DFT results

| Crystal | Space group | Case | Theory | Remark | Result | experimental value |
|---|---|---|---|---|---|---|
| PbSnSSe | R-3m | germanium substitutional on tin (Ge_Sn), 1 in 8 | r2SCAN | - | mean distance from the doped site to its 6 nearest neighbours 2.892 Å | - |
| Rb₆MgF₈ | Fm-3m | - | r2SCAN | - | electron effective mass 0.67 m_e | - |
| Sr2NiP | R3m | - | r²SCAN+rVV10 | - | nearest neighbours (Ni–P) 2.32 Å; nearest neighbours (Sr–Ni) 3.08 Å; nearest neighbours (Sr–P) 3.08 Å | - |
| Bi₂Al₄O₉ | Pbam | interstitial bismuth (Biᵢ) | r²SCAN with HSE06 band edges | further charges may be stable | zero phonon line (hole capture at charge +2) 2.36 eV; relaxation energy (hole capture at charge +2) 0.70 eV; mean phonon energy (hole capture at charge +2) 53 meV; lower bound on the Huang Rhys factor (hole capture at charge +2) 13.2; emission peak if radiative (hole capture at charge +2) 1.66 eV | - |
| Cs₄Ce₃AgS₈ | R-3m | - | r²SCAN+rVV10 | - | spin polarisation of current 100 % | - |
| ZnCdSe (Zn fraction 0.3125)/Zn₀.₂₅Cd₀.₄₃₇₅Mg₀.₃₁₂₅Se heterojunction on a (001) InP substrate | - | - | HSE06 with spin–orbit coupling | - | electron barrier from the first layer into the second 0.310 eV; hole barrier from the first layer into the second 0.263 eV; calculated first layer's gap 1.56 eV; calculated second layer's gap 2.13 eV | - |
| tin monoxide | Pmn2₁ | +2% biaxial strain in the (001) plane, other dimensions held | r²SCAN+rVV10 | - | calculated smallest direct gap 2.608 eV | unstrained SnO (P4/nmm): smallest direct gap 2.27 eV |
| YRh3 | P63/mmc | - | r2SCAN | - | elastic constant (C11) 285 GPa; elastic constant (C12) 150 GPa; elastic constant (C13) 112 GPa; elastic constant (C33) 312 GPa; elastic constant (C44) 58.2 GPa | - |